r2SCAN meta-GGA run on Y2Fe3Ni intermetallic [R-3m] finished: E above hull = 80 meV per atom, cohesive energy (E_coh) = 4.54 eV per atom, total density of states (TDOS) at EF = 0.71 per eV per atom, bare electronic specific heat coefficient γ = 10.02 mJ/(mol K²), crystal density = 6.80 g/cm3
r2SCAN meta-GGA run on Mg6Rh2Ir [P-3m1] finished: E above hull = 63 meV per atom, cohesive energy (E_coh) = 3.49 eV per atom, total density of states (TDOS) at EF = 0.32 per eV per atom, bare electronic specific heat coefficient γ = 6.84 mJ/(mol K²), crystal density = 6.08 g/cm3, heat of formation with spin-orbit effects included = -0.335 eV per atom
r2SCAN meta-GGA run on Au3Zn [Cmce] finished: E above hull = 0.0 meV per atom, cohesive energy (E_coh) = 3.08 eV per atom, total density of states (TDOS) at EF = 0.19 per eV per atom, bare electronic specific heat coefficient γ = 1.80 mJ/(mol K²), crystal density = 16.39 g/cm3, heat of formation with spin-orbit effects included = -0.158 eV per atom
r2SCAN meta-GGA run on Nb3Co4Ga2 [P-3m1] finished: E above hull = 96 meV per atom, cohesive energy (E_coh) = 5.10 eV per atom, total density of states (TDOS) at EF = 0.41 per eV per atom, bare electronic specific heat coefficient γ = 8.73 mJ/(mol K²), crystal density = 8.82 g/cm3
r2SCAN meta-GGA run on La2Ir3ZnSn4 intermetallic [P-4m2] finished: E above hull = 59 meV per atom, cohesive energy (E_coh) = 5.00 eV per atom, total density of states (TDOS) at EF = 0.57 per eV per atom, bare electronic specific heat coefficient γ = 13.5 mJ/(mol K²), crystal density = 10.38 g/cm3, heat of formation with spin-orbit effects included = -0.615 eV per atom
r2SCAN meta-GGA run on Lu3Pd5 intermetallic [Cmcm] finished: E above hull = 0.0 meV per atom, cohesive energy (E_coh) = 5.16 eV per atom, total density of states (TDOS) at EF = 0.31 per eV per atom, bare electronic specific heat coefficient γ = 5.92 mJ/(mol K²), crystal density = 11.85 g/cm3
r2SCAN meta-GGA run on FeNi4Ru intermetallic [P-1] finished: E above hull = 105 meV per atom, cohesive energy (E_coh) = 4.91 eV per atom, total density of states (TDOS) at EF = 0.93 per eV per atom, bare electronic specific heat coefficient γ = 13.14 mJ/(mol K²), crystal density = 9.52 g/cm3
r2SCAN meta-GGA run on barium silver silicide (BaAg2Si2) [I4/mmm] finished: E above hull = 42 meV per atom, cohesive energy (E_coh) = 3.69 eV per atom, total density of states (TDOS) at EF = 0.35 per eV per atom, bare electronic specific heat coefficient γ = 4.15 mJ/(mol K²), crystal density = 6.24 g/cm3
r2SCAN meta-GGA run on samarium platinum silicide (SmPtSi) [I4_1md] (remark: 4f levels left out) finished: E above hull = 0.0 meV per atom, total density of states (TDOS) at EF = 0.62 per eV per atom, bare electronic specific heat coefficient γ = 4.35 mJ/(mol K²), crystal density = 9.96 g/cm3, heat of formation with spin-orbit effects included = -1.252 eV per atom
r2SCAN meta-GGA run on TaNb2W2Mo4 [C2/m] finished: E above hull = 62 meV per atom, cohesive energy (E_coh) = 6.66 eV per atom, total density of states (TDOS) at EF = 0.47 per eV per atom, bare electronic specific heat coefficient γ = 9.99 mJ/(mol K²), crystal density = 12.6 g/cm3, heat of formation with spin-orbit effects included = -0.068 eV per atom
r2SCAN meta-GGA run on La2Ir3Al9 intermetallic [C2/c] finished: E above hull = 0.0 meV per atom, cohesive energy (E_coh) = 5.28 eV per atom, total density of states (TDOS) at EF = 0.35 per eV per atom, bare electronic specific heat coefficient γ = 11.6 mJ/(mol K²), crystal density = 7.45 g/cm3, heat of formation with spin-orbit effects included = -0.881 eV per atom
r2SCAN+rVV10 run on BaSr5Bi4 intermetallic [C2/m] finished: E above hull = 67 meV per atom, cohesive energy (E_coh) = 3.27 eV per atom, total density of states (TDOS) at EF = 0.03 per eV per atom, bare electronic specific heat coefficient γ = 0.7 mJ/(mol K²), crystal density = 5.68 g/cm3, heat of formation with spin-orbit effects included = -1.041 eV per atom
r2SCAN meta-GGA run on silver copper gallium selenide (AgCu2GaSe4) [Pmn2_1] finished: E above hull = 44 meV per atom, cohesive energy (E_coh) = 3.28 eV per atom, total density of states (TDOS) at EF = 0.74 per eV per atom, bare electronic specific heat coefficient γ = 14.00 mJ/(mol K²), crystal density = 5.76 g/cm3
r2SCAN meta-GGA run on CoNiPt14 [Amm2] finished: E above hull = 53 meV per atom, cohesive energy (E_coh) = 5.57 eV per atom, total density of states (TDOS) at EF = 1.25 per eV per atom, bare electronic specific heat coefficient γ = 47.2 mJ/(mol K²), crystal density = 19.78 g/cm3, heat of formation with spin-orbit effects included = -0.012 eV per atom
r2SCAN meta-GGA run on zirconium germanide (Zr2Ge) [Pnma] finished: E above hull = 89 meV per atom, cohesive energy (E_coh) = 5.80 eV per atom, total density of states (TDOS) at EF = 0.69 per eV per atom, bare electronic specific heat coefficient γ = 4.89 mJ/(mol K²), crystal density = 6.91 g/cm3
r2SCAN meta-GGA run on Ti3GaC [Pm-3m] finished: E above hull = 54 meV per atom, cohesive energy (E_coh) = 5.61 eV per atom, total density of states (TDOS) at EF = 0.56 per eV per atom, bare electronic specific heat coefficient γ = 6.60 mJ/(mol K²), crystal density = 5.25 g/cm3